Calculated properties

Task: estimate the r2SCAN+rVV10 result for Zn₇GeF₁₆ (#6).
Answer: total magnetic moment 0.00 μB per formula unit

Task: estimate the DFT-r2SCAN result for LaNiSn₃ (#221).
Answer: net magnetic moment 0.00 μB/formula unit

Q: What does DFT-PBE give for Li₂MgIr (#216)?
A: The total magnetic moment is 0.00 μB per formula unit.

Task: estimate the DFT-r2SCAN result for Co₂Ga₂Ge (#164).
Answer: magnetic moment 0.00 μB per formula unit

Task: estimate the PBE+U result for CoSO (#156) (remark: another spin order may be lower).
Answer: total magnetic moment per formula unit 1.02 μB

Q: What does DFT-r2SCAN give for NbBO₄ (#82)?
A: The magnetic moment is 0.00 μB per formula unit.

Q: What does r2SCAN+rVV10 give for Zn₂(O₂)F₄ (#8)?
A: The total magnetic moment per formula unit is 0.00 μB.

Task: estimate the DFT-r2SCAN result for Sr₂GdO₄ (#55).
Answer: total magnetic moment 6.00 μB per formula unit

Q: What does r2SCAN+U give for Li₄CrSnO₆ (#5)?
A: The total spin moment per formula unit is 2.00 μB.

Q: What does DFT-r2SCAN give for Ba₂BiInO₆ (#225)?
A: The net moment per formula unit is 0.00 μB.

Task: estimate the DFT-r2SCAN result for CsK2Mn2F9 (P-62c) (remark: another spin order may be lower).
Answer: magnetic moment per formula unit 7.99 μB

Task: estimate the r2SCAN+rVV10 result for T-lanthanum cuprate (#139).
Answer: total magnetic moment 0.00 μB/formula unit